DFT results

- LaBa₂GeSe₅ [No. 36], (1 0 0) facet, top layer LaBa2GeSe5, then LaBa2GeSe5: r2SCAN+rVV10 surface relaxation Δz of the outer Ba atoms (relative to the slab center, outward positive) -0.26 Å, surface relaxation Δz of the outer La atoms (relative to the slab center, outward positive) -0.16 Å, surface relaxation Δz of the outer Ge atoms (relative to the slab center, outward positive) -0.11 Å
- Cs2Ca3(SO4)4 [P21/c], (100) surface, ending in O over SO2: DFT-r2SCAN surface relaxation Δz of the outer O atoms (relative to the slab center, outward positive) -0.15 Å
- rock-salt MgSe [Fm-3m], (311) surface, ending in half a plane of Se over Mg: DFT-r2SCAN surface relaxation Δz of the outer Se atoms (relative to the slab center, outward positive) 0.21 Å
- La2InGa [P4/mmm], (100) surface, ending in half a plane of InGa over 2 La: DFT-r2SCAN surface relaxation Δz of the outer In atoms (relative to the slab center, outward positive) -0.12 Å, surface relaxation Δz of the outer Ga atoms (relative to the slab center, outward positive) -0.32 Å
- Sc₄Mg₃Hf intermetallic [No. 123], (1 0 4) facet, top layer Sc₄Mg₃Hf, then Sc₄Mg₃Hf: DFT-r2SCAN surface relaxation Δz of the outer Hf atoms (relative to the slab center, outward positive) -0.39 Å
- scandium cobalt silicide (ScCoSi) [No. 62], (0 0 1) facet, top layer Sc, then Si: DFT-r2SCAN surface relaxation Δz of the outer Sc atoms (relative to the slab center, outward positive) -0.18 Å
- SrAs₂O₄ [No. 5], (6 0 -1) facet, top layer As (out of SrAsO), then O, AsO, O, SrAsO, O, AsO, O, SrO (out of SrAsO) and SrAsO: r2SCAN+rVV10 surface relaxation Δz of the outer As atoms (relative to the slab center, outward positive) 0.00 Å
- barium antimonide (Ba₂Sb₃) [No. 14], (0 0 1) facet, top layer a half layer of Ba, then a half layer of Ba and Sb: r2SCAN+rVV10 surface relaxation Δz of the outer Ba atoms (relative to the slab center, outward positive) -0.30 Å
- M'-TaGdO₄, (1 1 -1) facet, top layer O, then 2 O: DFT-r2SCAN surface relaxation Δz of the outer O atoms (relative to the slab center, outward positive) 0.08 Å
- Th3In5 [Cmcm], (111) surface, ending in Th over Th and 3 In: DFT-r2SCAN surface relaxation Δz of the outer Th atoms (relative to the slab center, outward positive) -0.26 Å
- SmSbTe [No. 129], (1 0 0) facet, top layer SmSbTe, then SmSbTe: r2SCAN+rVV10 surface relaxation Δz of the outer Sm atoms (relative to the slab center, outward positive) -0.33 Å, surface relaxation Δz of the outer Sb atoms (relative to the slab center, outward positive) 0.08 Å, surface relaxation Δz of the outer Te atoms (relative to the slab center, outward positive) 0.22 Å
- zircon VErO₄, (1 0 1) facet, top layer Er, then 2 O: DFT-r2SCAN surface relaxation Δz of the outer Er atoms (relative to the slab center, outward positive) -0.37 Å
- silver gold fluoride (AgAuF₄) [No. 140], (1 1 2) facet, top layer F, then 2 F: DFT-r2SCAN surface relaxation Δz of the outer F atoms (relative to the slab center, outward positive) -0.02 Å
- ErZnTl intermetallic [No. 194], (11-24) facet, top layer ErZnTl, then ErZnTl: DFT-r2SCAN surface relaxation Δz of the outer Zn atoms (relative to the slab center, outward positive) -0.29 Å, surface relaxation Δz of the outer Tl atoms (relative to the slab center, outward positive) 0.00 Å, surface relaxation Δz of the outer Er atoms (relative to the slab center, outward positive) -0.15 Å
- B11 TiAg [P4/nmm], (100) surface, ending in TiAg over TiAg: DFT-r2SCAN surface relaxation Δz of the outer Ti atoms (relative to the slab center, outward positive) -0.14 Å, surface relaxation Δz of the outer Ag atoms (relative to the slab center, outward positive) -0.01 Å
- zirconium rhodium nitride (Zr₆Rh₂N) [No. 12], (0 0 1) facet, top layer Zr, then Rh: DFT-r2SCAN surface relaxation Δz of the outer Zr atoms (relative to the slab center, outward positive) -0.26 Å
- BiAlS2 [C2/c], (100) surface, ending in half a plane of Bi over S: DFT-r2SCAN surface relaxation Δz of the outer Bi atoms (relative to the slab center, outward positive) -0.36 Å
- SrGa2O4 [P21/c], (100) surface, ending in O over O and Ga: DFT-r2SCAN surface relaxation Δz of the outer O atoms (relative to the slab center, outward positive) -0.29 Å
- Li3TaO4 [Pmn21], (230) surface, ending in LiO (out of Li3TaO4) over Li2TaO3 (out of Li3TaO4) and Li3TaO4: DFT-r2SCAN surface relaxation Δz of the outer O atoms (relative to the slab center, outward positive) -0.02 Å, surface relaxation Δz of the outer Li atoms (relative to the slab center, outward positive) -0.12 Å
- rock-salt PbTe [No. 225], (1 1 1) facet, top layer a half layer of Pb, then Te: r2SCAN+rVV10 surface relaxation Δz of the outer Pb atoms (relative to the slab center, outward positive) -0.42 Å
- cobalt silicide (CoSi₂) [No. 64], (0 0 1) facet, top layer a half layer of Si, then Si: DFT-r2SCAN surface relaxation Δz of the outer Si atoms (relative to the slab center, outward positive) -0.25 Å
- Hf2NbC3 [P-3m1], (10-12) surface, ending in Hf2NbC3 over Hf2NbC3: DFT-r2SCAN surface relaxation Δz of the outer C atoms (relative to the slab center, outward positive) 0.00 Å, surface relaxation Δz of the outer Hf atoms (relative to the slab center, outward positive) -0.07 Å, surface relaxation Δz of the outer Nb atoms (relative to the slab center, outward positive) -0.19 Å
- MgB₂O₄ [No. 15], (1 0 0) facet, top layer B, then 2 O: DFT-r2SCAN surface relaxation Δz of the outer B atoms (relative to the slab center, outward positive) -0.31 Å
- B2 ZnMn, (1 1 1) facet, top layer a half layer of Mn, then Zn: DFT-r2SCAN surface relaxation Δz of the outer Mn atoms (relative to the slab center, outward positive) -0.23 Å
- TaIr [Pmma], (001) surface, ending in Ir over 2 Ta: DFT-r2SCAN surface relaxation Δz of the outer Ir atoms (relative to the slab center, outward positive) -0.30 Å
- orthorhombic VCrO₄ [No. 63], (1 1 2) facet, top layer a half layer of O, then a half layer of O and O: r2SCAN+U surface relaxation Δz of the outer O atoms (relative to the slab center, outward positive) 0.09 Å
- Al₂B₃O₈H [No. 62], (0 0 1) facet, top layer O, then 2 Al: DFT-r2SCAN surface relaxation Δz of the outer O atoms (relative to the slab center, outward positive) -1.42 Å
- BeGeN2 [Pna21], (010) surface, ending in BeGeN2 over BeGeN2: DFT-r2SCAN surface relaxation Δz of the outer N atoms (relative to the slab center, outward positive) -0.03 Å, surface relaxation Δz of the outer Ge atoms (relative to the slab center, outward positive) -0.20 Å, surface relaxation Δz of the outer Be atoms (relative to the slab center, outward positive) -0.22 Å
- magnesium tantalum nitride (Mg₂TaN₃) [No. 36], (1 0 0) facet, top layer Mg, then N: DFT-r2SCAN surface relaxation Δz of the outer Mg atoms (relative to the slab center, outward positive) -0.18 Å
- GdRhIn2 [Cmcm], (010) surface, ending in Gd over 2 In: DFT-r2SCAN surface relaxation Δz of the outer Gd atoms (relative to the slab center, outward positive) -0.27 Å
- NdOs4B4 [P42/n], (100) surface, ending in half a plane of Nd over Os: DFT-r2SCAN surface relaxation Δz of the outer Nd atoms (relative to the slab center, outward positive) -0.26 Å
- calcium titanium fluoride (CaTiF₆) [No. 225], (1 0 0) facet, top layer F, then CaTiF₄: DFT-r2SCAN surface relaxation Δz of the outer F atoms (relative to the slab center, outward positive) 0.02 Å